Q: What does PBEsol give for cubic V3Sn (space group Pm-3n, cubic) (in the V3Ge lattice)?
A: The net moment is 0.00 μB/atom.